Calculated properties

formula; symmetry; method; result
WRu2VC4; Pmm2; DFT-PBEsol; unit cell volume (Z = 1) 76.21 Å³
Al2Te5; I4/m; PET-OMAD-S+D3(BJ) (machine-learned potential); unit cell volume (14 atoms) 394.5 Å³
CsCl-type TaMo; -; DFT-r2SCAN; "unit cell volume (Z = 1) 33.30 Å³; volume per atom 16.65 Å³"
Li2Mg4CoAu; R-3m; PET-MAD-S 1.6 (machine-learned potential); unit cell volume (hexagonal axes, 24 atoms) 394.9 Å³
CuAu-type In0.5Ga0.5P; -; DFT-HSE06; "unit cell volume 91.68 Å³; number of atoms in the cell 4"
SmAuSb2; P4/nmm; r²SCAN+rVV10; unit cell volume (8 atoms) 195.8 Å³
CuSiO3; Pnma; r²SCAN+U; "unit cell volume 206.4 Å³; number of atoms in the cell 20; volume per atom 10.32 Å³"
Nb2Se9; C2/c; rev-vdW-DF2; "unit cell volume 1120 Å³; number of formula units Z 4"
GaAl2F9; P4/mmm; SevenNet-l3i5 (machine-learned potential); unit cell volume (Z = 1) 151.9 Å³
scheelite-type sodium neodymium tungstate; I-4; DFT-HSE06; unit cell volume (24 atoms) 325.2 Å³
MnPd4Ag; P-1; DFT-PBEsol; "unit cell volume (6 atoms) 88.44 Å³; volume per atom 14.74 Å³"
Ba2Te2Se3S; Fmm2; DFT-PBEsol; "unit cell volume 946.2 Å³; number of formula units Z 4"
Mg2MnCrTe4; C2; r²SCAN+rVV10; "unit cell volume 506.6 Å³; number of atoms in the cell 16"
CuZn2AlTe4; I-42m; r²SCAN+rVV10; "unit cell volume 441.0 Å³; number of atoms in the cell 16"
L21 AgAuZn2; -; DFT-r2SCAN; "unit cell volume 248.0 Å³; number of atoms in the cell 16"
AgCu2AsTe4; I-42m; PET-OMat-S (machine-learned potential); unit cell volume (Z = 2) 460.1 Å³
ordered Sn0.5Ge0.5Se; P2_1/m; rev-vdW-DF2; "unit cell volume (8 atoms) 205.0 Å³; volume per atom 25.62 Å³"
cubic titania; Fm-3m; DFT (LDA); "unit cell volume 106.5 Å³; number of formula units Z 4"
Lu2Ni2In; P4/mbm; DFT-PBE; "unit cell volume 191.2 Å³; number of formula units Z 2"
AgPdCl3; C2/m; r²SCAN+rVV10; "unit cell volume (Z = 4) 441.2 Å³; volume per atom 22.06 Å³"
WS; P-6m2; DFT-r2SCAN; unit cell volume (Z = 1) 28.84 Å³
MgHgZn2Te4; I-42m; DFT-r2SCAN; unit cell volume (16 atoms) 503.5 Å³
Pd8InGe2; Immm; DFT-r2SCAN; "unit cell volume 342.5 Å³; number of formula units Z 2"
Y2Fe3Ru; R-3m; DFT-r2SCAN; unit cell volume (hexagonal axes, Z = 3) 307.6 Å³